DFT results

Crystal, Space group, Theory, Result
BeSi4O9, "P42, tetragonal", r2SCAN, unit-cell volume (28 atoms) 351.7 Å³
La2HgO2, I4/mmm, r2SCAN, unit-cell volume 223.1 Å³; number of formula units Z 2